{"compound": "rhombohedral SiTeY2 (10-14)", "space_group": "#166", "method": "RPBE", "adsorption energy of C by RPBE [eV]": 2.46}
{"compound": "cubic MgPt2Ti (110)", "space_group": "#225", "method": "RPBE", "adsorption energy of C by RPBE [eV]": 2.12}